First-principles data

With r²SCAN, we obtain for KRbC2O2 (Cmcm) a unit-cell volume of 418.8 Å³, a number of formula units Z of 4 and a volume per atom of 17.45 Å³.